DFT results

| Crystal | Symmetry | Method | Result |
|---|---|---|---|
| La3Rh | Cmcm | r2SCAN meta-GGA | volume of the unit cell 507.7 Å³; number of atoms in the cell 16 |
| Ca2AgZn | Amm2 | r2SCAN meta-GGA | unit-cell volume 212.5 Å³; number of atoms in the cell 8; volume per atom 26.56 Å³ |
| Pa2NiP2 | P63/mmc | r2SCAN meta-GGA | unit cell volume 188.1 Å³; number of atoms in the cell 10 |
| MgRh2H6 | I4/mmm | r2SCAN meta-GGA | unit cell volume 160.2 Å³; number of atoms in the cell 18 |